[r²SCAN+rVV10] emplectite BiCuS2(100)/trigonal Te(10-10): interfacial work of separation = 0.33 J/m2, closest atomic contact across the interface = 3.21 Å, interface dipole Δ = -0.15 eV
[SevenNet-0 (machine-learned potential)] KCs3I4 (Cmmm): atomic volume = 56.5 Å³ per atom
[HSE06] kapellasite (Cu3Zn(OH)6Cl2): maximum absolute local magnetic moment on Cu (atomic-sphere integration) = 0.76 μ_B
[r2SCAN] takedaite (calcium orthoborate): max. polar LO freq. = 1370 cm^-1
[HSE06] SrAu4ZnIn (I-4m2), neutral Au(In), 28-site supercell, all Δμ = 0 relative to the elemental phases (remark: doubtful: it includes the strain energy of another functional's geometry): formation enthalpy = 0.25 eV
[r2SCAN] EuPtGe3 (I4mm), (100)-oriented surface, thickness t = 8.9 Å: spin polarization near the Fermi level = 66.85 %, largest on-site spin moment = 6.492 μ_B
[r²SCAN+rVV10] Ag3NbSe4 (P-43m): closest Nb–Se contact distance = 2.49 Å, closest Ag–Se contact distance = 2.60 Å
[r²SCAN+U shifted to the HSE06 gap] V4O3F9 (P1): calculated onset energy in excess of the band gap Eg = 0.33 eV, E_onset (direct absorption, α = 10/μm) = 3.00 eV, optical absorption coefficient for vertical transitions at a wavelength of 589 nm = 0.00 per μm, ideal PCE at 0.5 μm absorber thickness (direct transitions only) = 8.7 %
[r²SCANh] Lu2CuFeO5 (R3m): ΔEf = -2.73 eV atom⁻¹
[r²SCAN+rVV10] C8H8AgN3O3 (P-1): bulk modulus K = 22 GPa
[r²SCAN+rVV10] Zr3OS5 (Cm): magnetic moment per atom = 0.00 Bohr magnetons per atom
[r2SCAN] ZrAl4C4 (P-3m1): average Zr vibrational frequency ωav = 203 cm^-1, average Al vibrational frequency ωav = 364 cm^-1, average C vibrational frequency ωav = 597 cm^-1
[r2SCAN] V2RuGe (P2_1/m): imaginary part of the interband dielectric function at 3 eV = 23, imaginary part of the interband dielectric function at 5 eV = 12
[r2SCAN] Hf7TiO16 (P1): powder d_eff = 4.95 pm/V, maximum SHG coefficient d for parallel pump and harmonic polarizations = 8.87 pm/V, Miller's ratio = 0.081 pm/V
[r2SCAN] LiAuSn (P63/mmc) (remark: metallic, and in good metals electrons carry most of the heat): electronic thermal conductivity LσT at 300 K (Wiedemann–Franz) = 34 W/m·K, bulk-to-shear modulus ratio = 3.98, longitudinal wave speed cL = 3.17 km s⁻¹, vt = 1.38 km s⁻¹, mean sound speed = 1.56 km s⁻¹, Debye temperature θD = 173 K, κ_min = 0.46 W/m·K
[QSGW] MgAs2O6 (P-31m): calculated E_gap = 7.60 eV
[HSE06] LiPb4GdTh6Cl36 (P-3): calculated E_gap = 4.95 eV
[r2SCAN] Sc3SiSe2 (C2/c): shear elastic modulus = 57.1 GPa, tensile modulus = 140 GPa, Poisson's coefficient ν = 0.22, volumetric mass density = 4.33 g/cm^3, bulk modulus under hydrostatic loading = 83.9 GPa, AU = 0.41
[r²SCAN with HSE06 band edges] Mg2HgZnS4 (I-42m), Li on Hg's site (remark: further charges may be stable): E_ZPL (electron capture, initial charge 0) = 2.16 eV, lattice reorganization energy λ (e⁻ capture, initial q = 0) = 0.76 eV, average vibrational quantum for electron capture by a centre of charge 0 = 28 meV, HR factor S, lower limit (e⁻ capture, charge state 0) = 27.6, classical NMP barrier (e⁻ capture, initial charge state 0) = 0.65 eV, PL peak position for radiative electron capture by the 0 charge state = 1.40 eV
[r²SCAN with spin-orbit coupling] TlNb12Te16 (Cm): r2SCAN mean spin splitting at EF = 6 meV
[DD-RSH-CAM] SrBe3O4 (P-62c), V(O), Wyckoff position 2d (2/3, 1/3, 0.25) (remark: further charges may be stable): E(+2/+1) - E_VBM = 4.73 eV, E_CBM - E(+2/+1) = 2.98 eV, E(+1/0) - E_VBM = 5.57 eV, E_CBM - E(+1/0) = 2.14 eV
[r2SCAN] TaNb2Rh (P4_2/mmc): atomic volume = 17.0 Å³ per atom
[r2SCAN] LaZrIr (P4/nmm): single-crystal elastic constant C11 = 140 GPa, single-crystal elastic constant C12 = 76.2 GPa, single-crystal elastic constant C13 = 78.9 GPa, single-crystal elastic constant C33 = 137 GPa, single-crystal elastic constant C44 = 9.7 GPa, single-crystal elastic constant C66 = 37.5 GPa
[PBEsol] beta′-CuZn: ΔEf = -0.10 eV atom⁻¹; vs lab value: formation enthalpy = -24.1 kJ/mol (ordered)
[r²SCAN+rVV10] Zn3InAlSe6 (R3): bulk-to-shear modulus ratio = 1.94, longitudinal wave speed cL = 3.98 km s⁻¹, vt = 2.20 km s⁻¹, mean sound speed = 2.45 km s⁻¹, Debye temperature θD = 252 K, κ_min = 0.56 W/m·K
[r2SCAN] BaNiIrZn (R3m): optical reflectivity R at 450 nm = 47 %, optical reflectivity R at 550 nm = 46 %, optical reflectivity R at 633 nm = 49 %, optical reflectivity R at 650 nm = 49 %
[r2SCAN] Y3Si2 (P4/mbm): atomic volume = 23.9 Å³ per atom
[r2SCAN] CsHg(CO3)2 (C2/c): average Bader charge of Cs = 0.93 e, average Bader charge of Hg = 1.16 e, average Bader charge of C = 2.37 e, average Bader charge of O = -1.14 e
[r2SCAN] MgFe2NiC (P4/mmm): Ni-site Vzz = 1.00 ×10²¹ V/m², EFG asymmetry (Ni) = 0.44, Ni quadrupolar coupling magnitude = 3.91 MHz, highest nuclear quadrupole resonance frequency of nickel = 2.02 MHz, C-site Vzz = -0.41 ×10²¹ V/m², EFG asymmetry (C) = 0.82
[a dielectric-dependent hybrid with spin–orbit coupling] SrSnO3/Ba0.5Ca0.5HfO3 on SrSnO3(001): hole barrier from SrSnO3 into Ba0.5Ca0.5HfO3 = -0.162 eV, calculated band gap Eg of SrSnO3 = 4.281 eV, calculated band gap Eg of Ba0.5Ca0.5HfO3 = 6.001 eV
[r2SCAN] Sr4TiN4 (P-1): Ti 3d electron count per atom (filled states) = 2.5, centroid of the occupied Ti 3d PDOS (E_VBM = 0) = -1.77 eV, N 2p electron count per atom (filled states) = 4.6, centroid of the occupied N 2p PDOS (E_VBM = 0) = -1.34 eV
[r²SCAN+rVV10] Sr2Ca2Sb2O (I4/mmm): average Sr vibrational frequency ωav = 107 cm^-1, average Ca vibrational frequency ωav = 193 cm^-1, average Sb vibrational frequency ωav = 103 cm^-1, average O vibrational frequency ωav = 293 cm^-1